Calculated properties

We ran DFT-r2SCAN on α-PbBiVO5 and found that its ΔHf is -1.95 eV atom⁻¹.

When Na2NpF6 [P321] is calculated with r²SCAN+U, the ΔHf is -3.58 eV atom⁻¹.

When ordered BeSn0.5Si0.5Sb0.5As1.5 [P1] is calculated with PET-MAD-S 1.6 (machine-learned potential), the ΔHf is -0.17 eV atom⁻¹.

When Bi2In2S5O [P1] is calculated with MACE-MPA-0 (machine-learned potential), the ΔHf is -0.57 eV atom⁻¹.

We ran DFT-r2SCAN on SrZnGa3 [I4mm] and found that its ΔHf is -0.45 eV atom⁻¹.

When TlCuZrS3 [Cmcm] is calculated with DFT-r2SCAN, the ΔHf is -1.18 eV atom⁻¹.

When Mn4ZnGa3 [Pmmm] is calculated with DFT-r2SCAN, the ΔHf is -0.20 eV atom⁻¹.

We ran PET-MAD-S 1.6 (machine-learned potential) on U2Ta [P6/mmm] and found that its ΔHf is -0.01 eV atom⁻¹.

We ran DFT (LDA) on ordered Ba0.5Sr0.5LaSe3 [Cm] (remark: doubtful: it includes the strain energy of another functional's geometry) and found that its ΔHf is -1.68 eV atom⁻¹.

We ran DFT-r2SCAN on Li2Sr6Cr2ON8 [P-1] and found that its ΔHf is -1.24 eV atom⁻¹.

We ran DFT-r2SCAN on Sc4HfN4 [R-3m] and found that its ΔHf is -1.91 eV atom⁻¹.

When Ta2W3Mo2 [C2/m] is calculated with DFT-r2SCAN, the ΔHf is -0.11 eV atom⁻¹.

We ran PET-OMAD-S (machine-learned potential) on CdPbGe2P4 [I-4] and found that its ΔHf is 0.08 eV atom⁻¹.

We ran r²SCAN+U+rVV10 on Ag2MgO4 [I41/amd] and found that its ΔHf is -0.86 eV atom⁻¹.

We ran DFT (LDA) on PbMgSe2 [P4/mmm] (remark: doubtful: it includes the strain energy of another functional's geometry) and found that its ΔHf is -0.77 eV atom⁻¹.

When Eu2SiSe4 [P21/m] is calculated with r²SCAN+rVV10, the ΔHf is -1.56 eV atom⁻¹.

When V2Ir3Pt [Cmmm] is calculated with DFT-r2SCAN, the ΔHf is -0.52 eV atom⁻¹.

We ran r²SCAN+rVV10 on LiCaBi [Pnma] and found that its ΔHf is -0.97 eV atom⁻¹.

When Y4CoNi3 [Pmm2] is calculated with DFT-r2SCAN, the ΔHf is -0.28 eV atom⁻¹.

We ran DFT-HSE06 on TiCuIn [P63/mmc] and found that its ΔHf is -0.12 eV atom⁻¹.

We ran r²SCAN+rVV10 on Cs2NaRhBr6 [P-3m1] and found that its ΔHf is -1.44 eV atom⁻¹.

When MgFeF6 [R-3] is calculated with SOGGA11 (remark: doubtful), the ΔHf is -2.32 eV atom⁻¹.

When Ba2YAg3Bi4 [P-4m2] is calculated with r²SCAN+rVV10, the ΔHf is -0.60 eV atom⁻¹.

We ran DFT-r2SCAN on Li2MgGeS2Se2 [C2] and found that its ΔHf is -1.13 eV atom⁻¹.

We ran DFT-r2SCAN on CdScO(AsO4) [C2/c] and found that its ΔHf is -2.17 eV atom⁻¹.

We ran optPBE-vdW on TiTa2Nb3N6 [P3m1] and found that its ΔHf is -1.33 eV atom⁻¹.

We ran optPBE-vdW on LaNiGe [P-6m2] and found that its ΔHf is -0.74 eV atom⁻¹.

When Sc2RhIr [P4/mmm] is calculated with DFT-r2SCAN, the ΔHf is -1.11 eV atom⁻¹.

We ran DFT-HSE06 on AlRu2B2 [P4/mbm] and found that its ΔHf is -0.45 eV atom⁻¹.

When BaAg2TiS4 [I222] is calculated with DFT-r2SCAN, the ΔHf is -1.26 eV atom⁻¹.

When InSn2Sb [R3m] is calculated with r²SCAN+SOC (remark: doubtful: it includes the strain energy of another functional's geometry), the ΔHf is 0.12 eV atom⁻¹.

When LuZn2In [Fm-3m] is calculated with DFT-HSE06, the ΔHf is -0.24 eV atom⁻¹.